Computed values

HSE12s run on PtCu₂ (Fm3̄m, #225), using the PtAl₂ cell parameters finished: lowest q = 0 optical phonon frequency ν_opt (minus sign if imaginary) = 148.8 cm^-1
DFT-HSE06 run on SrVSbO₆ (P3̄1c, #163) finished: theoretical direct band gap = 3.28 eV, theoretical band gap in the presence of spin-orbit coupling = 3.24 eV, theoretical lowest direct energy gap with spin–orbit effects = 3.27 eV
HSE06 + spin-orbit coupling run on shortite Na₂Ca₂(CO₃)₃, hole-type charge carriers finished: thermopower S with 1e+18 carriers/cm³ at 900 K = 772 μV/K, thermopower S with 1e+19 carriers/cm³ at 900 K = 574 μV/K, thermopower S with 1e+20 carriers/cm³ at 900 K = 376 μV/K, thermopower S with 1e+21 carriers/cm³ at 900 K = 182 μV/K
DFT-r2SCAN run on GeO₂ (C2, #5) finished: maximum thickness-shear electromechanical coupling coefficient k² = 4.0 %, largest thin-film piezoelectric coefficient e31,f = 0.26 C/m², largest energy harvesting figure of merit e31,f²/ε = 1.4 GPa
HSEsol run on Ti₂CuGe (P4/mmm, #123), -1% isotropic strain within the (001) plane finished: theoretical band gap = 0.00 eV
DFT-r2SCAN run on Y10Mn13C18 (I-43m) finished: orbital-resolved DOS at EF for Y 4d (eV⁻¹ per Y atom) = 0.070, orbital-resolved DOS at EF for Mn 3d (eV⁻¹ per Mn atom) = 0.18, orbital-resolved DOS at EF for C 2p (eV⁻¹ per C atom) = 0.043
r2SCAN+rVV10 run on CsNa₂Cl₃ (Immm, #71) finished: absolute value of eQV_zz/h at the sodium nucleus = 0.937 MHz, position of the highest-frequency peak in the sodium NQR spectrum = 0.476 MHz
r2SCAN+rVV10 run on bilayer Sb₂SeS₂ (remark: this method failed a lab check: work of separation) finished: work of separation = 0.284 J m-2